Computed values

When Ca1 Cu2 O4 (#53) is calculated with r2SCAN + spin-orbit coupling (remark: The undoped crystal's own electrons and holes change the coefficient by 10 μV/K or more up to 10¹⁹ per cm³ at 900 K, and the second set's often at heavier doping and lower temperature too. Those values, of which some even have their sign reversed, hang on the gap, and on giving electrons and holes the same relaxation time. r2SCAN usually makes a gap too narrow), the S_undoped(600 K) with DOS scattering is -550 μV K⁻¹ and the S_undoped(900 K) with DOS scattering is -473 μV K⁻¹.
We ran r²SCAN on Au4 In1 Sn5 (#71) (remark: metallic, and in good metals electrons carry most of the heat) and found that its K/μ is 4.31, its longitudinal sound velocity is 2.98 km s⁻¹, its transverse elastic wave velocity v_t is 1.25 km s⁻¹, its average speed of sound is 1.42 km s⁻¹, its Debye characteristic temperature is 143 K and its κ_L,min is 0.35 W/(m K).
When Cu4 Sc2 Si4 Zr1 (#71) is calculated with r²SCAN, the main component V_zz of the EFG tensor at Sc is 1.34 ×10²¹ V/m², the EFG asymmetry parameter η at the Sc site is 0.07, the absolute value of eQV_zz/h at the scandium nucleus is 7.11 MHz, the highest Sc NQR frequency is 1.52 MHz, the main component V_zz of the EFG tensor at Zr is 3.71 ×10²¹ V/m² and the EFG asymmetry parameter η at the Zr site is 0.01.
When Fe1 N4 Ru1 (#10) (1:1 superlattice) is calculated with LDA, the computed band gap is 0.00 eV.